K3Tl3ZrO8 [R-3m] by DFT (r2SCAN) → valence-band hole effective mass within the ab plane 1.6 m₀, c-axis hole effective mass 5.6 m₀
o-P₂O₅ by DFT (r2SCAN) → c-axis hole effective mass 5.5 m₀, b-axis hole effective mass 12 m₀, a-axis hole mass m_h,a 26 m₀
orthorhombic Cs₂BeSe₂ [Cmmm] by r2SCAN+rVV10 → c-axis hole effective mass 0.63 m₀, b-axis hole effective mass 4.2 m₀, a-axis hole mass m_h,a 5.5 m₀
Cs4(O2)F3 [C2/c] by r2SCAN+rVV10 → hole effective mass at 10° from the normal to the bc plane 9.8 m₀
tetragonal Cs₃Ge₂Br₅Cl₂ [I4/mmm] by r2SCAN+rVV10 → valence-band hole effective mass within the ab plane 0.093 m₀
monoclinic Na₃YbBr₆ [C2] by r2SCAN+rVV10 → hole effective mass at 7 degrees from the crystallographic a direction 2.6 m₀, b-axis hole effective mass 3.1 m₀, hole effective mass at 7° from the c* axis 15 m₀
ZrWO4 [I41/amd] by r2SCAN+U → valence-band hole effective mass within the ab plane 2.0 m₀, c-axis hole effective mass 5.6 m₀
orthorhombic K₂SnCl₄·H₂O [Pnma] by DFT (r2SCAN) → b-axis hole effective mass 2.6 m₀, a-axis hole mass m_h,a 7.3 m₀, c-axis hole effective mass 10 m₀
BaSr(CN2)Br2 [Cm] by DFT (r2SCAN) → hole effective mass at 6 degrees from the crystallographic a direction 1.6 m₀, b-axis hole effective mass 8.5 m₀, hole effective mass at 6° from the c* axis 20 m₀
rhombohedral Bi₂Te₃ [R3̄c] by r2SCAN+rVV10 → valence-band hole effective mass within the ab plane 1.4 m₀, c-axis hole effective mass 0.40 m₀ [observed: Bi2Te3 (R-3m): hole mass = 0.09 m_e (in the basal plane, cyclotron mass, B parallel to c), hole mass = 0.21 m_e (300 K)]
trigonal Ba₃Cr₂NpO₉ [P3̄m1] by r2SCAN+U → valence-band hole effective mass within the ab plane 3.5 m₀
monoclinic Li₂Tl₂US₄ [C2/m] by DFT (r2SCAN) → b-axis hole effective mass 0.58 m₀, m_h* (5° from c) 7.3 m₀
monoclinic KCaMnCl₆ [C2/c] by r2SCAN+U+rVV10 → hole effective mass at 28 degrees from the crystallographic a direction 7.2 m₀, b-axis hole effective mass 29 m₀, effective mass of holes at an angle of 2° to [101] 33 m₀
monoclinic KLiFeCl₄ [P2₁] by r2SCAN+U+rVV10 → hole effective mass at 5 degrees from the crystallographic a direction 12 m₀, hole effective mass at 5° from the c* axis 37 m₀
trigonal ordered MgTe₀.₈Se₀.₂ [P3m1] by r2SCAN+rVV10 → valence-band hole effective mass within the ab plane 1.0 m₀
orthorhombic Ba₂Pb₂YCu₃O₈ [P222₁] by DFT (r2SCAN) → c-axis hole effective mass 0.70 m₀, a-axis hole mass m_h,a 1.2 m₀
C12H9Br2O4P [Pc] by r2SCAN+rVV10 → b-axis hole effective mass 2.1 m₀, m_h* (2° from c) 11 m₀
PmOCl [P4/nmm] by DFT (r2SCAN) → valence-band hole effective mass within the ab plane 1.6 m₀, c-axis hole effective mass 6.5 m₀
Na3Ba2EuBiSb2 [Amm2] by r2SCAN+rVV10 → a-axis hole mass m_h,a 5.2 m₀
orthorhombic Cs₂PtBr₂Cl₂ [Pmm2] by r2SCAN+rVV10 → a-axis hole mass m_h,a 6.8 m₀, c-axis hole effective mass 20 m₀, b-axis hole effective mass 23 m₀
orthorhombic Ba₂CrSe₄ [Pnma] by r2SCAN+rVV10 → b-axis hole effective mass 0.73 m₀, c-axis hole effective mass 0.99 m₀, a-axis hole mass m_h,a 1.5 m₀
Cs2LiRhI6 [P-3m1] by r2SCAN+rVV10 → valence-band hole effective mass within the ab plane 1.1 m₀, c-axis hole effective mass 1.9 m₀
monoclinic C₁₈H₁₃FO₂ [P2₁] by r2SCAN+rVV10 → b-axis hole effective mass 1.6 m₀, a-axis hole mass m_h,a 3.6 m₀
orthorhombic Mg₃CrN₃ [Cmcm] by DFT (r2SCAN) → a-axis hole mass m_h,a 1.1 m₀, c-axis hole effective mass 2.8 m₀